Computed values

crystal & method & remark & result \\
\hline
CaF$_2$(110) [Fm$\bar{3}$m] with a ZnTe(110) [F$\bar{4}$3m] overlayer & r²SCAN+rVV10 & - & work of separation 0.252 J/m^2; shortest nearest-neighbor distance across the interface 1.94 Å; dipole potential step across the interface 1.90 eV \\
HfS$_2$(0001) [P$\bar{3}$m1] with a HfIr$_3$(111) [Pm$\bar{3}$m] overlayer & r²SCAN+rVV10 & this method failed a lab check: work of separation & work of separation 1.46 J/m^2 \\
SrBiO$_3$(011) [P2$_1$/c] with a Ba$_4$Ta$_2$O$_9$(0001) [P6$_3$/m] overlayer & r²SCAN+rVV10 & - & work of separation 1.59 J/m^2; shortest nearest-neighbor distance across the interface 2.43 Å; dipole potential step across the interface -1.66 eV \\
HfO$_2$(100) [P4$_2$/nmc] with a KHgF$_3$(110) [Pm$\bar{3}$m] overlayer & r²SCAN+rVV10 & - & work of separation 1.83 J/m^2; shortest nearest-neighbor distance across the interface 2.02 Å; dipole potential step across the interface 0.36 eV \\
SnSe(010) [Cmcm] with a MgWO$_4$(010) [P2/c] overlayer & r²SCAN+rVV10 & - & work of separation 0.34 J/m^2; shortest nearest-neighbor distance across the interface 2.91 Å; dipole potential step across the interface -0.05 eV \\
I-42d ZnSnSb2(110) on I-42d AgAlTe2(110), fit 3 & r²SCAN+rVV10 & - & work of separation 0.58 J/m^2; distance between the closest film and substrate atoms 2.41 Å; potential energy step across the interfacial dipole layer -0.05 eV \\
RbLaSe$_2$(0001) [R$\bar{3}$m] with a NaF(100) [Fm$\bar{3}$m] overlayer, coincidence cell 2 & r²SCAN+rVV10 & - & work of separation 0.153 J/m^2; shortest nearest-neighbor distance across the interface 2.80 Å; dipole potential step across the interface 0.0730 eV \\
I4/mmm TiAl3(001) on Fm-3m MgO(100) & r²SCAN+rVV10 & this method failed a lab check: work of separation & work of separation 0.776 J/m^2 \\